With optB86b-vdW, we obtain for Ta5Ti3 [Im-3m, #229] a unit-cell volume (Z = 2) of 277.7 Å³ and a volume per atom of 17.36 Å³.
With PBEsol, we obtain for Hf3PtAl3Si2 [P-62m] a unit-cell volume (Z = 1) of 148.0 Å³.
Calculations on InAsS [P2_1/m, #11] with r2SCAN yield a unit-cell volume (6 atoms) of 132.7 Å³.
With r2SCAN+rVV10, we obtain for Zn(NH2)Cl [I2_12_12_1, #24] a unit-cell volume of 258.4 Å³ and a number of formula units Z of 4.
Calculations on Cd2SnPbPAs3 [P1, #1] with r2SCAN yield a unit-cell volume (Z = 1) of 227.5 Å³.
With r2SCAN, we obtain for Ba3Pt4As4 [Immm] a unit-cell volume (22 atoms) of 526.0 Å³ and a volume per atom of 23.91 Å³.
Calculations on Cu3IBr2 [P-3m1] with PBE yield a unit-cell volume of 126.5 Å³ and a number of atoms in the cell of 6.
With HSE06, we obtain for Rb2ZrClI5 [I4mm] a unit-cell volume of 786.7 Å³ and a number of formula units Z of 2.